When PuWN3 in R3c is calculated with r2SCAN, the Pu 6d projected DOS at the Fermi level (states/eV per Pu atom) is 0.006, the Pu 5f projected DOS at the Fermi level (states/eV per Pu atom) is 0.18, the W 5d projected DOS at the Fermi level (states/eV per W atom) is 0.014 and the N 2p projected DOS at the Fermi level (states/eV per N atom) is 0.007. We ran HSE06 on Li on Hg's site in HgCd2Se2S in Cmc21 and found that its charge-state transition level (0/−1) referenced to the VBM is 0.04 eV and its charge-state transition level (0/−1) under the CBM is 1.16 eV.